monocalcium aluminate (P21/m) was studied in r²SCAN+D3(BJ), where its unit-cell volume (Z = 2) equals 143.1 Å³. Within r²SCAN, TiFeNi14 (P4/mmm) is found to have a unit-cell volume of 173.1 Å³ and a number of atoms in the cell of 16.